{"formula": "Ba2WTiO6", "sg": "Fm-3m", "case": "on the lattice of Sr2WTiO6", "xc": "hybrid DFT (HSE06)", "calculated bandgap energy [eV]": 0.0}
{"formula": "BiLiRb2", "sg": "Cmcm, no. 63", "xc": "DFT-LDA", "remark": "doubtful: the k-points may have missed a band edge, or a crossing of bands", "calculated bandgap energy [eV]": 0.5}